We ran rev-vdW-DF2 on CsAuZnTeSe in #12 and found that its cell volume is 642.0 Å³, its number of formula units Z is 4 and its volume per atom is 32.10 Å³. We ran r2SCAN meta-GGA on V$_{3}$Mo$_{2}$Au in #123 and found that its cell volume (Z = 1) is 89.16 Å³. When geikielite (magnesium titanate) is calculated with DFT (PBE), the cell volume (hexagonal axes, Z = 6) is 315.3 Å³. When BaSi$_{4}$ in #139 is calculated with DFT (PBEsol), the cell volume (Z = 2) is 208.6 Å³. When Ba2SiS4 in Pnma is calculated with r2SCAN meta-GGA, the cell volume (28 atoms) is 743.1 Å³ and the volume per atom is 26.54 Å³. We ran r²SCAN+D3(BJ) on Rb2ZrCl6 in R-3 and found that its cell volume (hexagonal axes) is 770.3 Å³ and its number of atoms in the cell is 27. When SnGeSi2O8 in Cmm2 is calculated with DFT (PBEsol), the cell volume is 226.0 Å³ and the number of atoms in the cell is 24. We ran HSEsol on RbAg7Mg16Al8Te32 in I-42m and found that its cell volume is 4099 Å³ and its number of atoms in the cell is 128. When In$_{3}$AlNSb$_{3}$ in #25 is calculated with PBE+D3(BJ), the cell volume is 224.0 Å³, the number of atoms in the cell is 8 and the volume per atom is 28.00 Å³. We ran r²SCAN+rVV10 on RbLa$_{2}$AgSe$_{4}$ in #166 and found that its cell volume (hexagonal axes) is 709.0 Å³, its number of atoms in the cell is 24 and its volume per atom is 29.54 Å³. When In$_{2}$Ga$_{3}$P$_{3}$Se$_{3}$ in #25 is calculated with r2SCAN meta-GGA, the cell volume is 267.7 Å³ and the number of formula units Z is 1. We ran r2SCAN meta-GGA on YAlS$_{3}$ in #62 and found that its cell volume is 384.6 Å³ and its number of formula units Z is 4. When CuGePSe in #29 is calculated with r²SCAN+rVV10, the cell volume is 320.5 Å³ and the number of formula units Z is 4. We ran AM05 on RbK₄CuBi₂ intermetallic in R-3m and found that its cell volume (hexagonal axes) is 923.5 Å³ and its number of atoms in the cell is 24. When BaB2Se6 in Cmce is calculated with r²SCAN+rVV10, the cell volume is 892.8 Å³ and the number of atoms in the cell is 36. We ran DFT (PBEsol) on Si3Sb4 in P-43m and found that its cell volume is 191.1 Å³ and its number of atoms in the cell is 7. We ran r2SCAN meta-GGA on Ge$_{2}$AsP$_{3}$ in #62 and found that its cell volume is 557.3 Å³ and its number of formula units Z is 4. When BaPd$_{4}$Ge in #12 is calculated with r2SCAN meta-GGA, the cell volume (24 atoms) is 477.8 Å³ and the volume per atom is 19.91 Å³. When TiRuCoGa in #216 is calculated with BEEF-vdW, the cell volume is 213.8 Å³ and the number of atoms in the cell is 16. When LaB$_{3}$C$_{3}$ in #160 is calculated with DFT-LDA, the cell volume (hexagonal axes, 21 atoms) is 201.2 Å³ and the volume per atom is 9.579 Å³. We ran MS2 on LiYPdSi in #216 and found that its cell volume (16 atoms) is 265.0 Å³. We ran r²SCAN+rVV10 on Nb$_{5}$Tl$_{2}$Te$_{2}$ in #123 and found that its cell volume (18 atoms) is 407.9 Å³ and its volume per atom is 22.66 Å³. We ran r2SCAN meta-GGA on Y$_{2}$ZrN$_{2}$ in #71 and found that its cell volume is 167.7 Å³, its number of formula units Z is 2 and its volume per atom is 16.77 Å³. When Ni$_{6}$SnSb in #123 is calculated with r2SCAN meta-GGA, the cell volume (8 atoms) is 100.9 Å³. When V$_{2}$BC in #38 is calculated with HSE06 hybrid DFT, the cell volume (Z = 2) is 67.07 Å³ and the volume per atom is 8.384 Å³. When PdAg$_{2}$ in #164 is calculated with r2SCAN meta-GGA, the cell volume (Z = 1) is 49.05 Å³ and the volume per atom is 16.35 Å³. When Ag$_{7}$Cu in #166 is calculated with GFN1-xTB (tight binding), the cell volume (hexagonal axes) is 440.3 Å³ and the number of formula units Z is 3. We ran GFN1-xTB (tight binding) on rhombohedral bismuth telluride and found that its cell volume (hexagonal axes, 15 atoms) is 454.4 Å³. We ran SevenNet-0 (machine-learned potential) on bismuth scandate in #160 and found that its cell volume (hexagonal axes, 15 atoms) is 226.0 Å³. We ran r²SCAN+rVV10 on C30H24Cl2CuN4O2 in P-1 and found that its cell volume (63 atoms) is 642.6 Å³ and its volume per atom is 10.20 Å³. We ran HSE06 hybrid DFT on Ga$_{4}$BP$_{5}$ in #160 and found that its cell volume (hexagonal axes, 30 atoms) is 558.5 Å³ and its volume per atom is 18.62 Å³. We ran DFT (PBEsol) on MgAl$_{2}$GeN$_{4}$ in #121 and found that its cell volume is 178.7 Å³ and its number of formula units Z is 2.